Ce2Ti2O5Se2 (space group I4/mmm, #139) by DFT-r2SCAN → cell volume V 367.6 Å³, number of formula units Z 2
Sn3GeS8 (space group P2/m, #10) by r2SCAN+D3(BJ) → unit-cell volume 266.0 Å³, number of formula units Z 1
Zr-Mo-Ru compound Zr3MoRu2 (space group P4/mmm, #123) by DFT-r2SCAN → conventional cell volume 106.4 Å³, number of formula units Z 1
scandium gallium nitride (ScGaN2) (space group P3m1, #156) by SevenNet-l3i5 (machine-learned potential) → cell volume 52.85 Å³, number of formula units Z 1, volume per atom 13.21 Å³